Computed values

Crystal	Space group	System	Functional	Result	experimental value
Zr4RuRh	I422	-	r2SCAN	volumetric mass density 7.81 g/cm³; signed distance to the hull of all other phases (positive above) 47 meV atom⁻¹; atomization energy per atom 6.24 eV/atom; density of states at the Fermi energy 0.89 per eV per atom	-
Lu₃YB₄	P6̄m2	-	r2SCAN	volumetric mass density 8.72 g/cm³; signed distance to the hull of all other phases (positive above) 50 meV atom⁻¹; atomization energy per atom 5.76 eV/atom; density of states at the Fermi energy 0.38 per eV per atom	-
Na₂CrF₄	P2₁/c	-	r2SCAN+U	volumetric mass density 3.26 g/cm³	-
CoPS	Pca21	-	r2SCAN	volumetric mass density 5.13 g/cm³; signed distance to the hull of all other phases (positive above) -90 meV atom⁻¹; atomization energy per atom 4.30 eV/atom	CoPS (pyrite-type derivative, tetragonal): density 5.08 g/cm³ (298 K, X-ray density)
VSiB	Cmcm	-	PBE	volumetric mass density 4.92 g/cm³; signed distance to the hull of all other phases (positive above) 27 meV atom⁻¹; atomization energy per atom 5.98 eV/atom; density of states at the Fermi energy 0.22 per eV per atom	-
Ba2ZnTeO6	R-3m	-	r2SCAN	volumetric mass density 6.63 g/cm³; signed distance to the hull of all other phases (positive above) -41 meV atom⁻¹; atomization energy per atom 4.69 eV/atom	-
LiCdSb₃O₆	R3	-	r2SCAN	volumetric mass density 5.22 g/cm³; atomization energy per atom 3.77 eV/atom	-
NaNiMoF6	P321	-	r2SCAN+U	volumetric mass density 4.15 g/cm³; signed distance to the hull of all other phases (positive above) 9 meV atom⁻¹	-
Th4Sn3	I-43d	-	PBE	volumetric mass density 9.77 g/cm³; signed distance to the hull of all other phases (positive above) 87 meV atom⁻¹; atomization energy per atom 5.43 eV/atom; density of states at the Fermi energy 0.95 per eV per atom	-
TiVMo₂O₆	R3	-	r2SCAN	volumetric mass density 5.94 g/cm³; signed distance to the hull of all other phases (positive above) 99 meV atom⁻¹; atomization energy per atom 6.12 eV/atom	-
CaY2Ge2Te2	R-3m	-	r2SCAN+rVV10	volumetric mass density 5.53 g/cm³; signed distance to the hull of all other phases (positive above) 74 meV atom⁻¹; atomization energy per atom 4.73 eV/atom; density of states at the Fermi energy 0.28 per eV per atom	-
chromium(III) oxide chloride	Pmmn	-	r2SCAN+U+rVV10	volumetric mass density 3.62 g/cm³; signed distance to the hull of all other phases (positive above) 24 meV atom⁻¹	density 3.5 g/cm³
EuPdPt₂	R3̄m	-	r2SCAN	volumetric mass density 14.29 g/cm³; atomization energy per atom 5.24 eV/atom; density of states at the Fermi energy 1.29 per eV per atom	-
KYb₃Si₅	Cmcm	-	r2SCAN+rVV10	volumetric mass density 5.79 g/cm³; signed distance to the hull of all other phases (positive above) 53 meV atom⁻¹; atomization energy per atom 4.05 eV/atom; density of states at the Fermi energy 0.58 per eV per atom	-
Ni₇Ga₉	P3̄1m	-	PBE	volumetric mass density 8.00 g/cm³; signed distance to the hull of all other phases (positive above) 24 meV atom⁻¹; atomization energy per atom 3.93 eV/atom; density of states at the Fermi energy 0.30 per eV per atom	-
BaPdF₄	I4/mcm	-	r2SCAN	volumetric mass density 5.11 g/cm³; signed distance to the hull of all other phases (positive above) -10 meV atom⁻¹; atomization energy per atom 4.43 eV/atom	density 5.16 g/cm³ (KBrF4 type, X-ray)
SrGe₃Br₆	Cc	-	r2SCAN+rVV10	volumetric mass density 4.04 g/cm³; signed distance to the hull of all other phases (positive above) 57 meV atom⁻¹; atomization energy per atom 3.31 eV/atom	-
Rh₂CuZn₄Sn	R3m	-	r2SCAN	volumetric mass density 9.47 g/cm³; atomization energy per atom 3.25 eV/atom; density of states at the Fermi energy 0.26 per eV per atom	-
potassium monoferrite	C2/c	-	r2SCAN+U	volumetric mass density 2.98 g/cm³	-
PbTeS₃	P2₁2₁2₁	-	r2SCAN	volumetric mass density 5.09 g/cm³; signed distance to the hull of all other phases (positive above) 36 meV atom⁻¹; atomization energy per atom 3.02 eV/atom	-
ThAu₂Pb	Fm3̄m	-	PBE	volumetric mass density 14.27 g/cm³; signed distance to the hull of all other phases (positive above) 3 meV atom⁻¹; atomization energy per atom 4.38 eV/atom; density of states at the Fermi energy 0.38 per eV per atom	-
α-dilanthanum trisulfide	-	NSP calculation	PBE	volumetric mass density 4.92 g/cm³; atomization energy per atom 5.74 eV/atom	La2S3 (phase not stated): cohesive energy 6.04 eV per atom (heats of formation); La2S3 (type A, Pnma): density 4.93 g/cm³
Re₂Pt	Cmcm	-	r2SCAN	volumetric mass density 21.39 g/cm³; signed distance to the hull of all other phases (positive above) 59 meV atom⁻¹; atomization energy per atom 7.11 eV/atom; density of states at the Fermi energy 0.48 per eV per atom	-
Sr₂GaMoO₆	R3̄	-	r2SCAN	volumetric mass density 6.02 g/cm³; signed distance to the hull of all other phases (positive above) 25 meV atom⁻¹; atomization energy per atom 5.55 eV/atom; density of states at the Fermi energy 0.12 per eV per atom	-
NaNi4O4F	I4/mmm	-	r2SCAN+rVV10	volumetric mass density 6.05 g/cm³; signed distance to the hull of all other phases (positive above) 81 meV atom⁻¹; atomization energy per atom 4.79 eV/atom	-
C15 HfW₂	Fd3̄m	-	PBE	volumetric mass density 16.40 g/cm³; signed distance to the hull of all other phases (positive above) -165 meV atom⁻¹; atomization energy per atom 7.90 eV/atom; density of states at the Fermi energy 0.41 per eV per atom	density 16.8 g/cm³ (approximate)
MnRuPt₆	Fm3̄m	-	r2SCAN	volumetric mass density 18.39 g/cm³; signed distance to the hull of all other phases (positive above) 17 meV atom⁻¹; atomization energy per atom 5.71 eV/atom; density of states at the Fermi energy 0.92 per eV per atom	-
V₁₄RuAs	Pm3̄m	-	r2SCAN	volumetric mass density 6.97 g/cm³; signed distance to the hull of all other phases (positive above) 48 meV atom⁻¹; atomization energy per atom 4.84 eV/atom; density of states at the Fermi energy 1.12 per eV per atom	-
Sc2Zr3Pt3	P63/mcm	-	r2SCAN	volumetric mass density 10.08 g/cm³; signed distance to the hull of all other phases (positive above) 67 meV atom⁻¹; atomization energy per atom 6.24 eV/atom; density of states at the Fermi energy 0.81 per eV per atom	-
Ag₂MgF₄	Pbam	-	PBE	volumetric mass density 5.31 g/cm³; signed distance to the hull of all other phases (positive above) 5 meV atom⁻¹; atomization energy per atom 3.63 eV/atom	-
NdTe	Fm-3m	-	PBE	volumetric mass density 7.01 g/cm³; signed distance to the hull of all other phases (positive above) -140 meV atom⁻¹; density of states at the Fermi energy 0.59 per eV per atom	density 7.4 g/cm³ (cubic, theoretical density)
K₂Au₇Zn₃	P6̄m2	-	r2SCAN	volumetric mass density 11.04 g/cm³; atomization energy per atom 2.78 eV/atom; density of states at the Fermi energy 0.34 per eV per atom	-